DFT results

[r²SCAN+rVV10] rhombohedral Zr3VS8 (R-3m): atomic volume = 22 Å^3/atom
[DFT (r2SCAN)] orthorhombic rubidium cyanate (Ima2): atomic volume = 18 Å^3/atom
[DFT (r2SCAN)] orthorhombic Li4FeP2 (Immm): atomic volume = 23 Å^3/atom
[DFT (r2SCAN)] LaPdGa3 (Cmcm): atomic volume = 20 Å^3/atom